Task: estimate the r2SCAN+U result for CoNbO4 [No. 12].
Answer: calculated density 5.08 g/cm³

Task: estimate the r²SCAN result for Cu2VTe3 [No. 12].
Answer: magnitude of the V spin magnetic moment with spin-orbit coupling 1.89 μ_B and net spin moment with SOC 1.50 μB per formula unit

Task: estimate the r2SCAN+rVV10 with HSE06 band edges result for a N-for-S substitution in Cs3AsS4 [No. 62] (4c (0.21, 0.25, 0.75)).
Answer: unpaired electron count at charge +2 1, unpaired electron count at charge +1 2, unpaired electron count at charge 0 1 and unpaired electron count at charge -1 0.00

Q: What does r²SCAN give for ScGeNbO6 [Pbcn]?
A: The ΔHf is -2.7 eV atom⁻¹.

Q: What does HSE06+SOC give for Cd4Te3Se [No. 160]?
A: The 600 K conductivity-to-relaxation-time ratio (undoped) is 0.00036 ×10¹⁸ per Ω m s and the 900 K conductivity-to-relaxation-time ratio (undoped) is 0.012 ×10¹⁸ per Ω m s.

Task: estimate the r2SCAN with HSE06 band edges result for an As interstitial in 4H-SiC (remark: further charges may be stable).
Answer: average phonon energy for electron capture in charge state +2 60 meV and emission peak energy for radiative electron capture in charge state +2 1.16 eV

Task: estimate the HSE06 result for Ac2FePuO8 [No. 2].
Answer: theoretical direct band gap 2.49 eV

Task: estimate the HSE06 result for MgMn2Si4O12 [No. 5].
Answer: largest magnitude of the magnetisation integrated over one Mn-centred atomic sphere 3.33 μ_B